Simulation summary

[r2SCAN+U on a learned potential's paths] Ba4Mn3O10 in Cmce, #64, Ba vacancy diffusion, ion charge: 2, path: the easiest that leads in all three directions: migration barrier in all three directions = 2.53 eV
[r2SCAN on a learned potential's paths] cesium tetrafluoroborate in Pnma, #62, Cs vacancy diffusion, ion charge: 1, path: the easiest that leads in all three directions: migration barrier in all three directions = 0.96 eV
[r2SCAN+rVV10 on a learned potential's paths] Hf2Te3 in R-3, #148, Te vacancy diffusion, path: the easiest that leads in all three directions: migration barrier in all three directions = 2.41 eV